- Rb3Sb2Br9 (P-3m1): BLYP E_f -1.2 eV per atom
- orthorhombic Pt-Ir-Al compound PtIr5Al6 (Cmmm, #65): r2SCAN meta-GGA E_f -1.0 eV per atom